r²SCAN predicts that Pd2In3 (space group P-3m1) (-2.4% biaxial (0001) strain at constant perpendicular cell length) has a lowest optical phonon at the zone centre (negative if imaginary) of 99.20 cm⁻¹.